Computed values

Calculations on tetragonal LiNa$_{2}$SbI$_{6}$ in P4/m with PET-MAD-S 1.6 (machine-learned potential) yield a unit cell volume (10 atoms) of 385.6 Å³.
Calculations on LaCrCl2F4 in I4/mmm with PBEsol yield a volume of the conventional unit cell (Z = 2) of 358.7 Å³ and a volume per atom of 22.42 Å³.
Calculations on trigonal Rh$_{2}$AlGe$_{2}$ in P-3m1 with r2SCAN yield a volume of the conventional unit cell of 77.80 Å³, a number of formula units Z of 1 and a volume per atom of 15.56 Å³.
Calculations on hexagonal Ba$_{3}$As$_{2}$Bi in P-62m with r2SCAN yield a unit cell volume of 475.2 Å³ and a number of formula units Z of 2.
With HISS, we obtain for monoclinic Y$_{2}$VFeO$_{2}$Se$_{4}$ in C2/m (remark: doubtful: the cell isn't fully relaxed) a cell volume V of 344.7 Å³, a number of formula units Z of 2 and a volume per atom of 17.24 Å³.
Calculations on LiNiP in Pnma with LDA yield a unit cell volume of 142.0 Å³ and a number of formula units Z of 4.
With LDA, we obtain for chalcopyrite copper indium selenide a cell volume V (Z = 4) of 378.2 Å³.
With PBEsol, we obtain for orthorhombic In$_{6}$AsS$_{4}$ in Cmcm a volume of the unit cell (Z = 4) of 1091 Å³ and a volume per atom of 24.79 Å³.
Calculations on orthorhombic BaPd$_{3}$Ge$_{2}$ in Imma with r2SCAN yield a unit cell volume (24 atoms) of 469.9 Å³.
With r2SCAN, we obtain for orthorhombic Na$_{2}$OsF$_{7}$ in Pnna a unit-cell volume of 492.4 Å³ and a number of atoms in the cell of 40.
With PBE, we obtain for tetragonal lanthanum copper oxysulfide in P4/nmm a conventional cell volume of 136.8 Å³, a number of formula units Z of 2 and a volume per atom of 17.10 Å³.
Calculations on tetragonal In$_{5}$P$_{2}$Sb$_{3}$ in I-4m2 with MACE-MPA-0 (machine-learned potential) yield a unit cell volume of 640.9 Å³ and a number of formula units Z of 2.
With MACE-MPA-0 (machine-learned potential), we obtain for tetragonal SrMgO$_{2}$ in P4/mmm a cell volume of 57.61 Å³, a number of atoms in the cell of 4 and a volume per atom of 14.40 Å³.
Calculations on monoclinic Y$_{5}$Au$_{2}$ in C2/c with r2SCAN yield a volume of the conventional unit cell (Z = 4) of 793.0 Å³.
With r2SCAN, we obtain for hexagonal Nb$_{3}$Te$_{4}$ in P6$_{3}$/m a conventional cell volume (Z = 2) of 369.9 Å³.
Calculations on PdInSn in F-43m with TM yield a volume of the unit cell of 260.0 Å³, a number of formula units Z of 4 and a volume per atom of 21.67 Å³.
With HSEsol, we obtain for orthorhombic BaSrPt$_{2}$Pb$_{6}$ in Amm2 a unit cell volume of 570.2 Å³, a number of formula units Z of 2 and a volume per atom of 28.51 Å³.
Calculations on Ti3TcRu2 in Cmmm with r2SCAN yield a unit cell volume (Z = 2) of 174.1 Å³.
Calculations on tetragonal Li$_{2}$RaSnSe$_{4}$ in I-42m with r2SCAN+D3(BJ) yield a cell volume of 443.7 Å³, a number of atoms in the cell of 16 and a volume per atom of 27.73 Å³.
Calculations on triclinic Li$_{3}$Te$_{4}$TaO$_{12}$ in P1 with PBE yield a unit cell volume (20 atoms) of 293.3 Å³ and a volume per atom of 14.67 Å³.
With r2SCAN+D4, we obtain for cubic Na$_{3}$SeO$_{4}$H in P-43m a unit-cell volume of 126.7 Å³, a number of atoms in the cell of 9 and a volume per atom of 14.07 Å³.
Calculations on TaTiSi in P4/nmm with HSE06 yield a cell volume V of 98.35 Å³, a number of formula units Z of 2 and a volume per atom of 16.39 Å³.
Calculations on CaFeF6 in R-3 with PBEsol (remark: doubtful: two programs disagree under PBEsol) yield a cell volume V (hexagonal axes) of 370.8 Å³, a number of atoms in the cell of 24 and a volume per atom of 15.45 Å³.
Calculations on ZnAt2 in P-3m1 with PET-MAD-S 1.6+D3(BJ) (machine-learned potential) yield a unit cell volume of 100.0 Å³ and a number of formula units Z of 1.
With r2SCAN-L, we obtain for trigonal ScAl$_{2}$Si$_{2}$ in P-3m1 a volume of the unit cell of 91.33 Å³, a number of formula units Z of 1 and a volume per atom of 18.27 Å³.
Calculations on tetragonal MgIn in P4/mmm with PBE yield a volume of the conventional unit cell of 47.06 Å³ and a number of formula units Z of 1.
Calculations on orthorhombic Cu$_{2}$CdGeS$_{2}$Te$_{2}$ in Ama2 with r2SCAN yield a unit-cell volume (32 atoms) of 769.2 Å³.
Calculations on orthorhombic Al$_{4}$PAsSb$_{2}$ in Pmm2 with r2SCAN yield a volume of the unit cell of 202.7 Å³ and a number of formula units Z of 1.
Calculations on TaOS in Cmmm with PBE yield a unit cell volume of 187.3 Å³ and a number of formula units Z of 4.
Calculations on Mo2SeTe3 in Pmn21 with vdW-DF-C09 yield a unit cell volume (12 atoms) of 288.5 Å³ and a volume per atom of 24.04 Å³.
Calculations on monoclinic HfTa$_{3}$N$_{4}$ in C2/m with r2SCAN yield a volume of the unit cell of 177.0 Å³ and a number of formula units Z of 2.
With LDA, we obtain for Sc2CuPd in Fm-3m a cell volume V (Z = 4) of 262.2 Å³.